formula & space group & functional & theoretical density [g/cm^3] & E_hull (compound itself excluded from the hull) [meV atom⁻¹] & cohesive energy per atom [eV/atom] \\
\hline
Li2NaSb & #225 & DFT-r2SCAN & 3.34 & -7 & 2.39 \\